Computed values

We ran DFT-HSE06 on C18H16CdN14O2 (P-1) and found that its calculated least direct gap is 3.98 eV and its calculated band gap with spin-orbit coupling is 3.98 eV.

When Ti<sub>5</sub>SiB<sub>2</sub> (I4/mcm, tetragonal) is calculated with DFT-r2SCAN, the log moment slope with log volume is 0.92 and the hydrostatic bulk modulus is 161 GPa.